Computed values

Formula; Symmetry; Functional; Result
F6 Ir1 Na2; P-31m; DFT-HSE06; volume of the conventional unit cell (Z = 1) 122.0 Å³
AlIn2Ga9N12; P31m; PET-OMat-S+D3(BJ) (machine-learned potential); "unit-cell volume 289.7 Å³; number of formula units Z 1"
Ag1 As2 Ba1 Cu1; I-4m2; DFT-PBEsol; "conventional cell volume (Z = 2) 211.4 Å³; volume per atom 21.14 Å³"
Br1 C2 Cs1 N2; R-3m; DFT-r2SCAN; "cell volume (hexagonal axes) 611.1 Å³; number of atoms in the cell 18; volume per atom 33.95 Å³"